Computed values

We ran r²SCAN+rVV10 on Cd3 Cl1 H1 S3 (space group C2/c) and found that its magnetic moment is 0.0 Bohr magnetons per atom.
When Cr2 Ni1 Ru1 (space group P4/mmm) is calculated with r²SCAN, the ε$_1$ at 633 nm is 3.9 and the imaginary permittivity ε″ at 633 nm is 35.
When Na1 Nb13 O33 (space group C2/m) is calculated with r²SCAN, the m$_e$* along b is 0.46 mₑ and the electron effective mass along the c axis is 1.1 mₑ.
When AsP (space group C2/m) is calculated with r²SCAN+rVV10, the formation enthalpy is 0.1 eV/atom.